Computed values

According to r2SCAN, C1 N1 Ti2 (P4/mmm) has a superconducting pairing gap of 0.39 meV, a superconducting gap spread of 92 %, a London magnetic penetration depth of 40 nm, a SC coherence length (ξ) of 240 nm, an electronic specific heat coefficient γ including electron-phonon enhancement of 4.4 mJ/(K² mol of formula units) and a D(E_F) including both spins of 0.31 per eV per atom.
According to r2SCAN, L12 TiIr3 has a superconducting pairing gap of 0.084 meV, a London magnetic penetration depth of 39 nm, a SC coherence length (ξ) of 900 nm, an electronic specific heat coefficient γ including electron-phonon enhancement of 10 mJ/(K² mol of formula units), a D(E_F) including both spins of 0.74 per eV per atom and a plasma frequency of 6.0 eV.